Computed values

Crystal; Symmetry; System; Theory; Least direct gap by G0W0 from r2SCAN [eV]; Excess of the least direct gap over the band gap by G0W0 from r2SCAN [eV]; expt.
Ga2GeSiSe2; R-3m; start: r²SCAN; G₀W₀@r2SCAN; 1.41; 0.00; -
BaTiS3; Cc; start: r²SCAN; G₀W₀@r2SCAN; 1.49; 0.00; BaTiS3 (hexagonal, P63cm): band gap 0.3 eV (approximate value)
Sr3Al3N5; P-1; -; G₀W₀@r2SCAN; 3.97; 0.19; -